Al₅CoRh₄ (space group P4/mmm) | PBEsol+DMFT | largest lasting moment of a d shell in the paramagnet 0.275 μB | largest instantaneous moment of a d shell 1.362 μB | mass enhancement of the quasiparticles 1.345
Y3Pt2Ni3 (space group P-62m), on the lattice of Y3Pt2Au3 | PBEsol+DMFT | largest lasting moment of a d shell in the paramagnet 0.263 μB | largest instantaneous moment of a d shell 1.010 μB | mass enhancement of the quasiparticles 1.600
inverse Heusler CoFe₂Ge, (110) in-plane biaxial strain of +2% | PBEsol+DMFT | largest lasting moment of a d shell in the paramagnet 2.469 μB | largest instantaneous moment of a d shell 2.692 μB
AgCr₄NiS₈ (space group F4̄3m) | PBEsol+DMFT | largest lasting moment of a d shell in the paramagnet 2.762 μB | largest instantaneous moment of a d shell 3.082 μB
Cl₂Fe₂O₄Sr₃ (space group I4/mmm) | PBEsol+DMFT | largest lasting moment of a d shell in the paramagnet 3.812 μB | largest instantaneous moment of a d shell 3.850 μB
Au₅Fe (space group Cmmm), using the PdAu₅ cell parameters | PBEsol+DMFT | largest lasting moment of a d shell in the paramagnet 2.830 μB | largest instantaneous moment of a d shell 2.897 μB
MnPd₃Zn₄ (space group P4/mmm), (001) in-plane biaxial strain of +2% | PBEsol+DMFT | largest lasting moment of a d shell in the paramagnet 3.095 μB | largest instantaneous moment of a d shell 3.292 μB
Co₂S (space group Cmcm), strained +4.5% in shear between [001] and [100] | PBEsol+DMFT | largest lasting moment of a d shell in the paramagnet 0.322 μB | largest instantaneous moment of a d shell 1.500 μB | mass enhancement of the quasiparticles 1.638